Simulation summary

compound  space group  method  result
Zn2Hg2S3Se  #25  Stillinger-Weber (force field)  volume of the unit cell 185.0 Å³; number of formula units Z 1
MgHg3S4  C2/m  PET-OMAD-S (machine-learned potential)  unit cell volume 331.3 Å³; number of atoms in the cell 16
Sr-Pd-Ga compound SrPd3Ga2  #191  DFT-r2SCAN  volume of the unit cell 110.6 Å³; number of formula units Z 1; volume per atom 18.44 Å³
YLuH2O2S2  #6  DFT-PBEsol  conventional cell volume (8 atoms) 117.0 Å³
Mo4S7Te  #160  DFT (LDA)  unit-cell volume (hexagonal axes) 652.9 Å³; number of formula units Z 3
HgIn4As4Se  #160  DFT-r2SCAN  cell volume (hexagonal axes) 861.6 Å³; number of atoms in the cell 30; volume per atom 28.72 Å³
YGaS2 (yttrium gallium sulfide)  #166  r2SCAN+rVV10  unit-cell volume (hexagonal axes) 282.7 Å³; number of atoms in the cell 12; volume per atom 23.56 Å³
ZrPtGe2 (zirconium platinum germanide)  #129  MACE-MPA-0 (machine-learned potential)  volume of the conventional unit cell 141.2 Å³; number of atoms in the cell 8
KAg3Ga20S32 (potassium silver gallium sulfide)  #121  DFT-HSE06  volume of the unit cell (Z = 2) 2563 Å³
B2 MgLa  #221  WC  unit cell volume (2 atoms) 60.08 Å³
ScCrB4  Cmmm  DFT-PBEsol  volume of the conventional unit cell (Z = 4) 209.9 Å³
NaC  I41/acd  DFT-r2SCAN  unit cell volume (32 atoms) 562.9 Å³; volume per atom 17.59 Å³